Compound, Symmetry, Method, Result
Mg2Si, Fm-3m, LDA, unit cell volume (12 atoms) 249.8 Å³
Al4Se3S2, C2/m, BEEF-vdW, unit cell volume 363.1 Å³; number of atoms in the cell 18; volume per atom 20.17 Å³
Li2NbBiSe6, R-3, PBEsol, "conventional cell volume (hexagonal axes, 30 atoms) 666.9 Å³; volume per atom 22.23 Å³"
Y4SbO4Cl, P2/m, MACE-MPA-0 (machine-learned potential), unit-cell volume 186.8 Å³; number of atoms in the cell 10
Li9MoTc7O32, Amm2, r2SCAN, cell volume 1270 Å³; number of formula units Z 2
YNi2Al, P63/mmc, MS-B86bl, unit cell volume 132.7 Å³; number of formula units Z 2
SrCa2SnO, P4/mmm, LDA, volume of the unit cell (Z = 1) 112.1 Å³
LiAgCl2, P4/mmm, PBE, unit-cell volume (4 atoms) 81.70 Å³; volume per atom 20.42 Å³